Crystal & Symmetry & Functional & Site moments (Ti) [μB] \\
\hline
Ti$_{2}$V$_{11}$ & R$\bar{3}$m & DFT (r2SCAN) & 0.15 \\